Simulation summary

When Mn1 Sn4 Ti1 [P6_222] is calculated with r2SCAN, the mass density is 7.33 g/cc, the energy relative to competing phases is 36 meV atom⁻¹, the cohesive energy of the solid is 3.60 eV/atom and the density of states at the Fermi energy is 0.43 per eV per atom. When Al4 Co1 Ga1 Zr1 [I4mm] is calculated with r2SCAN, the enthalpy of formation is -0.43 eV/atom. We ran r2SCAN+U on CsFe3(SeO3)2F6 [P-3m1] (remark: the magnetic order is undecided) and found that its largest atom-resolved magnetic moment is 4.07 μB, its magnetization is 0.21 T and its FM stabilisation energy against the most favourable competing order is -97 meV per magnetic atom. We ran r2SCAN on B1 Cl4 Na1 [I4_1/a] and found that its theoretical E_gap is 5.88 eV. When Al8 Ce3 Ge14 Ni4 [P-3m1] is calculated with the learned potential PET-OMATPES, at its own relaxed structure and not DFT's, the MLIP-relaxed volume is 19.90 Å³/atom, the E_f (MLIP energies, MLIP-relaxed geometries) is -0.358 eV/atom and the ML-potential decomposition energy (negative if stable, all structures relaxed with the same potential) is 96 meV atom⁻¹. When Ga1 Pd2 Y1 [Pnma] is calculated with PBE, the total magnetic moment per atom is 0.00 μ_B/atom. We ran LDA on N1 Ti1 W1 [P4/nmm] and found that its electronic density of states near the Fermi level (within about 0.2 eV) is 0.801 states/eV per atom. When N4 Nb1 Ti3 [P4/mmm] is calculated with PBEsol, the minimum optical phonon frequency ω_min at the Γ point (imaginary modes negative) is 152.4 cm⁻¹. We ran optB88-vdW on Au1 Cu1 Pd2 [P3m1] and found that its electronic density of states near the Fermi level (within about 0.2 eV) is 0.762 states/eV per atom and its average Fermi velocity is 4.118 10⁵ m/s. When Ag3 Pd1 [I4/mmm] is calculated with r2SCAN, the total magnetic moment per atom is 0.00 μ_B/atom. When Cd2 Li2 Sr1 [I4/mmm] is calculated with r2SCAN+rVV10, the width of the energy window where the principal components of Re ε differ in sign is 0.00 eV, the metric chroma (C*) is 14, the L* value is 89, the color coordinate a* is 1, the color coordinate b* is 14 and the minimum plasma energy over polarizations is 5.35 eV. We ran PBEsol on Al2 Ru1 Ta1 [I-4m2] (remark: without LO-TO splitting) and found that its highest-frequency Γ mode without LO–TO splitting is 360 cm⁻¹. When In3 Li1 Mg2 [Pmma] is calculated with r2SCAN, from the optical spectrum, the plasma frequency of the conduction electrons is 6.69 eV. We ran r2SCAN on Al1 Ga3 O6 [R3] and found that its Fröhlich coupling constant for electrons is 1.33, its Fröhlich polaron binding energy for electrons is 114.4 meV, its hole Fröhlich coupling constant α is 3.69, its large-polaron binding energy Ep (holes) is 328.7 meV, its optical dielectric constant entering the Fröhlich polaron model is 3.75 and its static dielectric constant ε0 in the Fröhlich polaron model is 13.1. When As1 Br1 Sn1 [P2_1/m] is calculated with r2SCAN+rVV10, the enthalpy of formation is -0.27 eV/atom. We ran r2SCAN on Co3 La1 [R-3m] and found that its FM stabilisation energy against the most favourable competing order is -16 meV per magnetic atom.